DFT results

Within r2SCAN+rVV10, As3GeInZn (Cm) (600 K) is found to have a lattice thermal conductivity of 6.2 W/(m K), an isotopically pure lattice thermal conductivity of 6.2 W/(m K), a lattice thermal conductivity in 100 nm grains of 3.4 W/(m K), a lattice thermal diffusivity of 3.7 mm²/s, an isochoric heat capacity of 1.69 MJ/(m³ K) and a heat capacity weighted anharmonic linewidth percent of frequency of 2.3. Mo5NbRh2 (P-4m2) was studied in PET-OMAD-S (machine-learned potential), where its bulk modulus equals 247 GPa. BiZn2SbO6 (R3) was studied in DFT (r2SCAN), where its bulk modulus equals 114 GPa. AgPd5Y2 (I4/mmm) was studied in DFT (r2SCAN), where its reflectance (450 nm) equals 57 %, its reflectance (550 nm) equals 56 %, its reflectance (633 nm) equals 53 % and its reflectance (650 nm) equals 53 %.